{"formula": "WMo3Se8", "sg": "P-6m2, #187", "xc": "HSE06+D3", "volume [Å³/atom]": 18.9}
{"formula": "In2NP", "sg": "P3m1", "case": "P3m1 order with 50% unlike pairs", "xc": "DFT (PBEsol)", "volume [Å³/atom]": 20.0}